Computed values

We ran r2SCAN on tetragonal ScNbMnFe in P4/nmm and found that its magnetic moment is 0.46 Bohr magnetons per atom.
We ran r2SCAN on tetragonal YAlO₂S in P4mm and found that its r.m.s. amplitude of thermal vibration of Y along the c-axis at T = 298 K is 0.071 Å, its u_rms of Y perpendicular to c at 298 K is 0.059 Å, its r.m.s. amplitude of thermal vibration of Al along the c-axis at T = 298 K is 0.066 Å, its u_rms of Al perpendicular to c at 298 K is 0.063 Å, its r.m.s. amplitude of thermal vibration of O along the c-axis at T = 298 K is 0.079 Å and its u_rms of O perpendicular to c at 298 K is 0.064 Å.
We ran r2SCAN+rVV10 on triclinic TaTe₄I in P-1 and found that its E above hull is 0.0 meV atom⁻¹, its cohesive energy Ec is 3.62 eV atom⁻¹, its mass per unit volume is 6.93 g/cm3 and its DFT+SOC formation energy is -0.310 eV atom⁻¹.
When LaSF(101) with an InGaN₂(100) [wurtzite (11-20)] overlayer, coincidence cell 2 is calculated with r2SCAN+rVV10 with HSE06 band edges, the ΔEv (InGaN₂ relative to LaSF) is 0.319 eV and the ΔEc (InGaN₂ relative to LaSF) is -0.440 eV.
We ran r2SCAN on cubic La₆Al₂CO in Fm-3m and found that its plasma frequency ωp is 3.23 eV, its rms band velocity at the Fermi level is 4.73 ×10⁵ m/s and its product of electrical resistivity ρ and carrier mean free path λ is 22.6 ×10⁻¹⁶ Ω m².
We ran r2SCAN on TlBe2F5 in C2/c and found that its E above hull is 3 meV atom⁻¹, its cohesive energy Ec is 4.89 eV atom⁻¹, its mass per unit volume is 4.61 g/cm3 and its DFT+SOC formation energy is -3.105 eV atom⁻¹.
When orthorhombic AgSCl₅ in Imma is calculated with r2SCAN+rVV10 shifted to the HSE06 gap, the a-axis refractive index at 589 nm is 2.66, the refractive index along the b axis at 589 nm is 3.60 and the nc(589 nm) is 2.59.
We ran r2SCAN on NiPd in P4/nmm and found that its maximum atomic magnetic moment μ_max is 0.91 Bohr magnetons, its magnetisation μ0M is 0.47 T, its magnitude of the spin polarization at the Fermi level is 53 % and its magnetic energy difference ΔE = E_other − EFM (lowest-energy other order) is 9 meV per magnetic atom.